| compound | space group | case | measured | method | remark | result |
|---|---|---|---|---|---|---|
| sodium tetraiodoaluminate (NaAlI₄) | I4̄ | (100) slab, 7.1 Å film | - | HISS+SOC | - | theoretical band gap 5.35 eV |
| NiTeSe2 | P1 | - | - | r²SCAN | - | minimum Se–Se interatomic distance 2.35 Å; minimum Ni–Se interatomic distance 2.41 Å; minimum Ni–Te interatomic distance 2.55 Å |
| NbZr₂C | Cmcm | - | - | PET-OMat-S (machine-learned potential) | - | lowest zone-center optical phonon frequency (negative if imaginary) 25.76 cm^-1 |
| ScZr₂Mn | I4/mmm | - | - | r2SCAN+SOC | - | local orbital moment on Sc for spin quantisation along the c axis -0.002 Bohr magnetons |
| copper cadmium germanium sulfide (Cu₂CdGeS₄) | I4̄2m | - | Cu2CdGeS4 (orthorhombic, Pmn21): band gap 2.05 eV | PBE0 | - | theoretical band gap 2.29 eV |
| Sr4PdZn | C2/c | - | - | r²SCAN | - | minimum Sr–Pd interatomic distance 3.10 Å; minimum Sr–Zn interatomic distance 3.24 Å |
| Cu₂GaSe₃ | Imm2 | - | - | r²SCAN | - | reflection dip wavelength λ_dip 720 nm; reflectivity at the dip 7 % |
| ordered MgIn₀.₅Al₁.₅O₄ | R3̄m | - | - | r²SCAN | without LO-TO splitting | highest-frequency Γ mode without LO–TO splitting 713 cm^-1 |
| CsLiSrCl₄ | P2₁/m | - | - | HSE | - | theoretical minimum direct energy gap 6.50 eV; theoretical E_gap with SO coupling 6.49 eV |
| monoclinic hafnia | P2₁/c | W replacing Hf neighboring C replacing O (W_{Hf}–C_{O}) | - | HSE | the host may rearrange around C_O–W_Hf(+8); C_O–W_Hf(+8) may not be converged; the host may rearrange around C_O–W_Hf(+7); C_O–W_Hf(+7) may not be converged; C_O–W_Hf can rearrange into a lower defect | (8+/7+) transition level above the valence band 1.43 eV; (8+/7+) transition level below the conduction band 4.26 eV |
| GdTlSe2 | R-3m | - | - | WC | - | largest atomic spin magnetic moment 6.925 Bohr magnetons |
| ScMgPt6 | P4/mmm | - | - | r²SCAN | - | minimum Mg–Pt interatomic distance 2.78 Å; minimum Pt–Pt interatomic distance 2.78 Å; minimum Sc–Pt interatomic distance 2.80 Å |
| Sr₄(CN₂)N₂ | Pnma | - | - | r²SCAN | - | 1D u_rms(Sr) at 0 K 0.042 Å; 1D u_rms(C) at 0 K 0.064 Å; 1D u_rms(N) at 0 K 0.072 Å |
| TbNiAl | P6̄2m | - | - | r²SCAN | - | minimum Ni–Al interatomic distance 2.54 Å; minimum Tb–Ni interatomic distance 2.86 Å |
| CaNpBr₆ | C2/m | - | - | r2SCAN+rVV10 | - | largest sphere-integrated spin magnetisation 2.96 Bohr magnetons |
| Y₂At₃ | C2/m | - | - | r2SCAN+rVV10 | - | minimum Y–At interatomic distance 3.12 Å |
| Zr₃RhN | Cmcm | - | - | r²SCAN | - | minimum Zr–N interatomic distance 2.28 Å; minimum Zr–Rh interatomic distance 2.73 Å |
| CsK2UF8 | I4/mmm | - | - | r2SCAN+U | - | ΔE to next VB (same spin) 2.06 eV; depth of the opposite-spin valence-band top below the VBM 2.09 eV |
| MgPSeS₂ | C2/m | interstitial H atom (Hᵢ), in the growth that favours it most | - | r2SCAN+rVV10 with HSE06 band edges | - | formation energy ΔE_f with the Fermi level at the center of the bandgap 1.81 eV |
| MgIrB₄ | Pbam | - | - | r²SCAN | - | 400–700 nm absorption cross section per volume of a sphere in water in the small-particle limit 9.4 μm²/μm³; 700–1350 nm absorption cross section per volume of a sphere in water in the small-particle limit 4.9 μm²/μm³ |
| TmNi₂RuBe₂ | Cmmm | (041) slab, no spin | - | r²SCAN | - | workfunction 4.13 eV |
| MnGa₂TeSe₃ | P1 | at 600 K | - | r2SCAN+rVV10 | - | median free path of the heat carriers 40 nm; median velocity of the phonons responsible for heat conduction 2.0 km/s; thermal-conductivity-weighted median phonon lifetime 18 ps |
| ordered Sc₂In₀.₅Al₀.₅ | P6̄m2 | - | - | r²SCAN | - | mean atomic volume 22.2 A^3/atom |
| AgZn₅ | Amm2 | - | - | r²SCAN | - | worst-axis resistivity scaling figure of merit ρ_0 × λ 11.5 ×10⁻¹⁶ Ω m² |
| tetragonal cerium dicarbide | - | - | formation enthalpy -97.1 kJ/mol, or -0.335 eV/atom (tetragonal, 298 K) | optB88-vdW | - | ΔH_f -0.27 eV per atom |
| GaOF | P4₁2₁2 | at 300 K | - | r²SCAN | - | a-axis lattice thermal conductivity 6.0 W/m·K; κ_L,b 6.0 W/m·K; phonon thermal conductivity parallel to c 18 W/m·K |
| Rb₂PbHfS₄ | C2/c | - | - | r2SCAN+rVV10 | - | Hf-site V_zz 2.65 ×10²¹ V/m²; Hf-site field-gradient asymmetry parameter 0.22; magnitude of the Hf quadrupole coupling constant 216 MHz; highest-frequency Hf NQR line 46.1 MHz |
| Sr₄SbNTe | Cmcm | - | - | r2SCAN+rVV10 | - | electron mass parallel to the c-axis 0.25 m₀; electron effective mass m_e* along the a direction 0.25 m₀; electron effective mass m_e* along the b direction 0.87 m₀ |
| RbPCl₃F | P1 | on the lattice of RbAsCl3F | - | GGA-PBEsol | - | lowest zone-center optical phonon frequency (negative if imaginary) 38.84 cm^-1 |
| FeVTe₄ | Pmn2₁ | - | - | r2SCAN+rVV10 | - | ΔH_f -0.25 eV per atom |
| NiCr₂Ti₃(PO₄)₆ | P1 | - | - | r2SCAN+U | - | net spin moment 0.28 μB per atom |
| Cu₂MgSiSeS₃ | Cm | holes | - | r2SCAN+SOC | - | S (600 K, doping 1e+18 cm⁻³) 744 μV/K; S (600 K, doping 1e+19 cm⁻³) 546 μV/K; S (600 K, doping 1e+20 cm⁻³) 352 μV/K; S (600 K, doping 1e+21 cm⁻³) 182 μV/K |